With HSE06 + spin-orbit coupling, we obtain for Al0.125Ga0.875As/AlAs on GaAs(001) a hole barrier from the first layer into the second of 0.514 eV, a theoretical first layer's gap of 1.439 eV and a theoretical second layer's gap of 1.971 eV.
Calculations on the point defect V_O⁰ in double perovskite La2NiRuO6 (4e site (0.25, 0.7, 0.04), under O-rich conditions) with r²SCAN+U yield a formation energy of 4.55 eV.